crystal, space group, case, functional, remark, result
BaAg₂PdF₆, "C2/m, No. 12", "O atom occupying a F lattice site, Wyckoff 8j, x = 0.08, y = 0.26, z = 0.37", DFT-HSE06, -, transition level ε(1+/0) measured from the VBM 0.35 eV; transition level ε(1+/0) measured down from the CBM 2.94 eV; transition level ε(0/1−) measured from the VBM 1.55 eV; transition level ε(0/1−) measured down from the CBM 1.74 eV
Cu₂InAlSe₄, "I4̄2m, No. 121", Mg atom occupying an In lattice site, DFT-HSE06, -, transition level ε(0/1−) measured from the VBM 0.08 eV; transition level ε(0/1−) measured down from the CBM 1.10 eV
CuAu-ordered GaAlN₂, "P4̄m2, No. 115", N-on-Ga antisite defect, DD-RSH-CAM, -, transition level ε(1−/2−) measured from the VBM 4.44 eV; transition level ε(1−/2−) measured down from the CBM 0.35 eV
α-ZnP₂O₆, -, Dy atom occupying a Zn lattice site, DFT-HSE06, 4f levels left out, transition level ε(1+/1−) measured from the VBM 5.30 eV; transition level ε(1+/1−) measured down from the CBM 1.78 eV
Sr3WN4, Pmn21, Nb on W's site, r²SCAN with HSE06 band edges, -, transition level ε(0/1−) measured from the VBM 0.83 eV; transition level ε(0/1−) measured down from the CBM 2.29 eV
Sc₂WO₆, "P4₂/mnm, No. 136", Mg atom occupying a Sc lattice site, r²SCAN with HSE06 band edges, further charges may be stable, transition level ε(0/1−) measured from the VBM 0.65 eV; transition level ε(0/1−) measured down from the CBM 3.28 eV
Y₃IrO₆, "R3̄, No. 148", Ir-on-Y antisite defect, r²SCAN with HSE06 band edges, -, transition level ε(2−/4−) measured from the VBM 2.63 eV; transition level ε(2−/4−) measured down from the CBM 1.22 eV
InGaZnO₄, "P2/m, No. 10", "complex formed by a missing In atom and H at an interstitial site, compositionally ordered alloy", DFT-r2SCAN, -, transition level ε(1−/2−) measured from the VBM 0.45 eV
Al₅C₃N, "P6₃mc, No. 186", "B atom occupying a C lattice site, at (0, 0, 0.35), Wyckoff 2a", r²SCAN with HSE06 band edges, -, transition level ε(0/1−) measured from the VBM 0.16 eV; transition level ε(0/1−) measured down from the CBM 1.47 eV
Sr₂TeF₂, "I4/mmm, No. 139", Te-on-F antisite defect, DD-RSH-CAM, -, transition level ε(1+/0) measured from the VBM 0.96 eV; transition level ε(1+/0) measured down from the CBM 2.93 eV; transition level ε(0/1−) measured from the VBM 1.12 eV; transition level ε(0/1−) measured down from the CBM 2.77 eV
chalcopyrite CuGaSe₂, "I4̄2d, No. 122", Si atom occupying a Ga lattice site, DD-RSH-CAM, further charges may be stable, transition level ε(1+/0) measured from the VBM 2.00 eV; transition level ε(1+/0) measured down from the CBM 0.01 eV
corundum-type In2O3, R-3c, Mg on In's site, r²SCAN with HSE06 band edges, further charges may be stable, transition level ε(0/1−) measured from the VBM 1.02 eV; transition level ε(0/1−) measured down from the CBM 1.72 eV
Sr₂CaO₃, "P3̄m1, No. 164", "N atom occupying an O lattice site, crystallographic site 2d, x/a = 1/3, y/b = 2/3, z/c = 0.85", r²SCAN with HSE06 band edges, -, transition level ε(1+/0) measured from the VBM 1.20 eV; transition level ε(1+/0) measured down from the CBM 3.67 eV
tungstenite (WS₂), "P6₃/mmc, No. 194", complex formed by a Cl atom occupying a S lattice site and a Re atom occupying a W lattice site, DFT-r2SCAN, at or just beyond a band edge in HSE06, transition level ε(2+/1+) measured from the VBM -0.20 eV
ScSiSe₃, "R3̄, No. 148", Br atom occupying a Se lattice site, r²SCAN+rVV10 with HSE06 band edges, -, transition level ε(1+/0) measured from the VBM 1.92 eV; transition level ε(1+/0) measured down from the CBM 0.11 eV
TiSi2O6, C2/c, P on Si's site, DFT-HSE06, -, transition level ε(1+/0) measured from the VBM 4.01 eV; transition level ε(1+/0) measured down from the CBM 1.20 eV
xenotime TbPO₄, -, C atom occupying an O lattice site, DD-RSH-CAM, further charges may be stable; 4f levels left out, transition level ε(4+/2+) measured from the VBM 2.91 eV; transition level ε(4+/2+) measured down from the CBM 7.09 eV; transition level ε(2+/1+) measured from the VBM 3.26 eV; transition level ε(2+/1+) measured down from the CBM 6.74 eV; transition level ε(1+/0) measured from the VBM 3.71 eV; transition level ε(1+/0) measured down from the CBM 6.28 eV
ScAlN2, Pmc21, Zr on Sc's site, DFT-HSE06, further charges may be stable, transition level ε(1+/1−) measured from the VBM 3.90 eV; transition level ε(1+/1−) measured down from the CBM 0.32 eV
wurtzite ZnO, "P6₃mc, No. 186", complex formed by an Ag atom occupying a Zn lattice site and a Na atom occupying a Zn lattice site, DFT-HSE06, -, transition level ε(0/1−) measured from the VBM 0.66 eV; transition level ε(0/1−) measured down from the CBM 1.88 eV; transition level ε(1−/2−) measured from the VBM 1.84 eV; transition level ε(1−/2−) measured down from the CBM 0.69 eV
orthorhombic MgGeN2, Pna21, interstitial Ge, DFT-HSE06, -, transition level ε(2+/0) measured from the VBM 2.98 eV; transition level ε(2+/0) measured down from the CBM 1.16 eV
MgZrN₂, "R3̄m, No. 166", N self-interstitial, DFT-HSE06, further charges may be stable, transition level ε(3+/2+) measured from the VBM 0.03 eV; transition level ε(3+/2+) measured down from the CBM 2.01 eV; transition level ε(2+/1+) measured from the VBM 0.67 eV; transition level ε(2+/1+) measured down from the CBM 1.37 eV; transition level ε(1+/1−) measured from the VBM 1.26 eV; transition level ε(1+/1−) measured down from the CBM 0.78 eV
MgCdTe₂, "R3m, No. 160", "missing Te atom, at (0, 0, 0.88), Wyckoff 3a", DFT-HSE06, -, transition level ε(2+/0) measured from the VBM 1.24 eV; transition level ε(2+/0) measured down from the CBM 0.98 eV; transition level ε(0/1−) measured from the VBM 1.94 eV; transition level ε(0/1−) measured down from the CBM 0.28 eV; transition level ε(1−/2−) measured from the VBM 1.96 eV; transition level ε(1−/2−) measured down from the CBM 0.25 eV
MgHg₃Te₄, "P4̄3m, No. 215", missing Hg atom, r²SCAN+rVV10 with HSE06 band edges, further charges may be stable, transition level ε(2+/0) measured from the VBM 0.02 eV; transition level ε(2+/0) measured down from the CBM 0.74 eV; transition level ε(0/2−) measured from the VBM 0.24 eV; transition level ε(0/2−) measured down from the CBM 0.52 eV
ZnGaAlO₄, "Imma, No. 74", missing Ga atom, r²SCAN with HSE06 band edges, -, transition level ε(2−/3−) measured from the VBM 2.98 eV; transition level ε(2−/3−) measured down from the CBM 2.12 eV